DFT results

Within PBEsol, In8Al2P8BiSb (Pm) is found to have a unit cell volume (Z = 1) of 527.9 Å³. melilite-type La2Si3N4O3 was studied in r2SCAN, where its cell volume equals 311.1 Å³ and its number of formula units Z equals 2. PtAg6Au (P4/mmm) was studied in r2SCAN, where its cell volume (8 atoms) equals 135.5 Å³ and its volume per atom equals 16.94 Å³. ordered Mg0.5Zn0.5Se (R-3m) was studied in PET-OMat-S (machine-learned potential), where its cell volume (hexagonal axes, 12 atoms) equals 242.6 Å³.